Calculated properties

Ti3TaIn2C2 (P3m1) by DFT (PBEsol) → unit cell volume (8 atoms) 118.1 Å³, volume per atom 14.77 Å³
barium zirconate (I4/mcm) by r2SCAN meta-GGA → unit cell volume (Z = 4) 297.6 Å³, volume per atom 14.88 Å³
CeMg2Si2-type BaPd2As2 by PW91 → unit cell volume (Z = 1) 113.0 Å³, volume per atom 22.60 Å³
BaCuTeO6 (P312) by DFT (PBEsol) → unit cell volume 131.3 Å³, number of atoms in the cell 9, volume per atom 14.59 Å³
Hg4ICl7 (Pm) by PET-OMat-S (machine-learned potential) (remark: doubtful: it relaxed to a cell whose proportions differ from the given one's by over 8%) → unit cell volume 432.9 Å³, number of formula units Z 1
IrBe2Al (F-43m) by r2SCAN meta-GGA → unit cell volume (16 atoms) 183.7 Å³
LiAg2TlSe2 (P-3m1) by PET-OMat-S (machine-learned potential) → unit cell volume 140.9 Å³, number of atoms in the cell 6
Au5Zn4Sn (P4/mmm) by r2SCAN meta-GGA → unit cell volume 169.0 Å³, number of atoms in the cell 10